DFT (r2SCAN) gives K4V(CN)6 (P21/c) a hole effective mass at 2° from the c axis of 47 mₑ.
DFT (PBEsol) predicts that a (001)-oriented monoclinic EuGa surface (C2/m, No. 12) (10.5-Å-thick slab) has a degree of spin polarisation around EF of 52.92 % and a largest on-site spin moment of 6.898 μB.
r2SCAN+rVV10 shifted to the HSE06 gap predicts that trigonal SrCaMgCl6 (P-31c, No. 163) has an energy at which direct absorption first reaches 1 per micrometre of 7.02 eV, a calculated absorption onset energy minus bandgap of 0.15 eV, an energy at which direct absorption first reaches 10 per micrometre of 7.49 eV, a direct absorption coefficient at 589 nm of 0.00 per μm and an ideal solar cell efficiency for a 0.5 μm thick absorber with direct absorption only of 0.0 %.
hybrid DFT (HSE06) gives tetragonal KNaSmTaO5 (P4/nmm, No. 129) (remark: 4f levels left out) a calculated minimum direct band gap of 5.08 eV, a calculated band gap with SOC of 5.08 eV and a calculated direct band gap with SOC of 5.08 eV.
r2SCAN+rVV10 gives monoclinic C14H12CdO8S (P2/c, No. 13) a density of states effective mass for electrons of 4.2 mₑ, a CB effective density of states at room temperature of 2.1e+20 per cm³, a CB1–CB2 separation of 0.00 eV, an effective hole mass of 13 mₑ, a m*_DOS,h of 12 mₑ and a Nv at room temperature of 1e+21 per cm³.
DFT (r2SCAN) gives Hg3AsO4 (P21/c) a bulk elastic modulus of 37 GPa.
r2SCAN+rVV10 gives amorphous Ge27Si24Se26Te23 (remark: a learned potential made the glass) an electronic dielectric constant of 10.5 and an ε_static of 14.2.
r2SCAN+rVV10 predicts that WSi2(001) (I4/mmm)/RuO2(110) (P42/mnm) has a W_sep of 3.78 J/m^2, a shortest distance across the interface of 1.62 Å and a CPD of -0.82 eV.
DFT (r2SCAN) predicts that orthorhombic RhAsTe (Pca21, No. 29) has a hole conductivity effective mass (directional harmonic mean) of 0.286 mₑ.
DFT (r2SCAN) predicts that tetragonal HgBeS2 (I-42d, No. 122) has a highest electromechanical coupling k² in the thickness-shear mode of 2.5 %, a maximum e31,f of 0.36 C m⁻² and a maximum harvesting FOM (e31,f)²/(ε_0ε_r) of 1.1 GPa.
r2SCAN+rVV10 gives monoclinic C10H14N4S2 (P21/c, No. 14) a ΔEf of -0.1 eV/atom.
DFT (PBEsol) gives hexagonal Zr4O2SbS (P-6m2, No. 187) (remark: without LO-TO splitting) a highest phonon wavenumber at q = 0 (without LO–TO splitting) of 417 cm⁻¹.